B1 Mo1 V1 (space group Cmcm) by DFT-r2SCAN => conventional cell volume 135.9 Å³, number of atoms in the cell 12
Co2 Mg1 Mn1 (space group P4/mmm) by HSE03 (remark: doubtful: it relaxed to a cell whose proportions differ from the given one's by over 8%) => conventional cell volume (4 atoms) 61.57 Å³, volume per atom 15.39 Å³
CaCu2O2 (space group I41/amd) by rigid-ion Morse (force field) (remark: doubtful: it relaxed to a cell whose proportions differ from the given one's by over 8%) => conventional cell volume (20 atoms) 228.3 Å³
Hf5 S8 Sn2 Te4 (space group C2/m) by r²SCAN+rVV10 => conventional cell volume 1047 Å³, number of formula units Z 2
L12 TaIr<sub>3</sub> by DFT-r2SCAN => conventional cell volume 59.24 Å³, number of formula units Z 1
AgMn7O12 (space group Im-3) by r²SCAN+U => conventional cell volume 396.8 Å³, number of atoms in the cell 40
B1 Cu1 O2 (space group I-42d) by r²SCAN+D3(BJ)-ATM => conventional cell volume (Z = 4) 127.5 Å³, volume per atom 7.970 Å³
Eu1 Se2 (space group I4/mcm) by optB86b-vdW => conventional cell volume (Z = 4) 303.1 Å³
KNaLiAg3P2 (space group R3m) by PET-MAD-S 1.6+D3(BJ) (machine-learned potential) => conventional cell volume (hexagonal axes) 519.2 Å³, number of formula units Z 3
Cd1 Pb1 S6 Zr2 (space group Pmm2) by PET-MAD-S 1.6 (machine-learned potential) => conventional cell volume (Z = 1) 264.7 Å³
La4Nd2O9 (space group C2/m) by DFT-r2SCAN => conventional cell volume 495.9 Å³, number of formula units Z 2
hollandite TiO<sub>2</sub> by r²SCAN+rVV10 => conventional cell volume 304.6 Å³, number of atoms in the cell 24
WMoGeSi3 (space group Cm) by DFT-PBEsol => conventional cell volume (12 atoms) 164.3 Å³
KTlTeSe4 (space group Cm) by DFT (LDA) => conventional cell volume (14 atoms) 385.2 Å³, volume per atom 27.52 Å³
Bi1 La1 O1 Se2 (space group P4/nmm) by PBE+D3(BJ) => conventional cell volume 249.7 Å³, number of atoms in the cell 10, volume per atom 24.97 Å³
KPu2S6 (space group Immm) by DFT-r2SCAN => conventional cell volume 446.6 Å³, number of formula units Z 2
C1 N3 Nb1 Ti3 (space group R3m) by DFT-r2SCAN => conventional cell volume (hexagonal axes, Z = 3) 239.0 Å³
Cd1 Li2 P2 Sr1 (space group Pmc2<sub>1</sub>) by DFT-PBEsol => conventional cell volume (Z = 2) 236.5 Å³
PdInSb (space group F-43m) by DFT-r2SCAN => conventional cell volume (12 atoms) 271.3 Å³, volume per atom 22.61 Å³
VRu3 (space group Pm-3m) by MS-PBEl => conventional cell volume 53.80 Å³, number of formula units Z 1
O6 Ru1 Sr2 Zr1 (space group P4/mmm) by MACE-MPA-0 (machine-learned potential) (remark: not the ground state) => conventional cell volume 137.8 Å³, number of atoms in the cell 10
Cs2Sr3Ge2Si6 (space group R-3m) by DFT-r2SCAN => conventional cell volume (hexagonal axes, 39 atoms) 1463 Å³
C3 Hf1 Ta1 V1 (space group P3m1) by PET-OMAD-S (machine-learned potential) => conventional cell volume (24 atoms) 254.1 Å³
chalcopyrite TlCuTe<sub>2</sub> by r²SCAN+rVV10 => conventional cell volume (16 atoms) 493.4 Å³, volume per atom 30.84 Å³